Computed values

HfTa2C3 (space group Immm, #71) / DFT (r2SCAN) / plasma energy: 6.8 eV / root mean square Fermi speed: 0.89 ×10⁶ m/s / coupling weighted logarithmic mean phonon energy: 24 meV / coupling weighted root mean square phonon energy: 42 meV / lambda times mean square phonon energy: 1200 meV² / phonon energy below which half of lambda lies: 18 meV
DyNiIn2 (space group Cmcm, #63) / DFT (r2SCAN) / plasma energy: 3.7 eV / root mean square Fermi speed: 0.52 ×10⁶ m/s / coupling weighted logarithmic mean phonon energy: 12 meV / coupling weighted root mean square phonon energy: 14 meV / lambda times mean square phonon energy: 51 meV² / phonon energy below which half of lambda lies: 11 meV